DFT-LDA predicts that NiPt (Pmmn) (remark: doubtful) has a mean Fermi velocity ⟨v<sub>F</sub>⟩ of 2.390 10⁵ m/s.

r2SCAN meta-GGA predicts that Ba2ScAsO6 (Fm-3m) has an electron effective mass m* of 0.56 mₑ.

r2SCAN meta-GGA predicts that NiCo<sub>2</sub>ScB (P4/mmm) has a bulk modulus of 151 GPa.

r2SCAN+D3(BJ) predicts that CH7Ga3O (P-1) (remark: doubtful) has an electron effective mass m* of 3.26 mₑ.

r2SCAN+U predicts that Sr2TiVO6 (C2/m) has an energy above the convex hull of 9 meV atom⁻¹ and a D<sub>calc</sub> of 5.25 g/cm³.

HSE12 gives Zr<sub>2</sub>HfB<sub>6</sub> (P6/mmm) a lowest zone-centre optic mode frequency (negative when imaginary) of 209.2 1/cm.

r2SCAN meta-GGA predicts that the Zr 3d core level of ZrSrO<sub>3</sub> (P4/mbm) (reference: zirconium, in space group 194) has a binding energy relative to the valence band maximum of 179.07 eV, a core-level binding energy shift of 0.27 eV, an initial-state contribution to the binding energy shift of -2.02 eV and a final-state contribution to the CLS of 2.29 eV.

r2SCAN meta-GGA predicts that BaMg3La2 (P4/mmm) (-3% uniaxial strain along [110]) has a density of electronic states g(E) within roughly 0.2 eV on either side of the Fermi level of 0.897 states/eV per atom, an E<sub>strained</sub> − E<sub>unstrained</sub> of 4.233 meV atom⁻¹ and a stress along the uniaxial loading direction (positive for tension) of -1.332 GPa.